* In2GaAl3P6 (P-4m2): AK13 electron band mass 0.39 m₀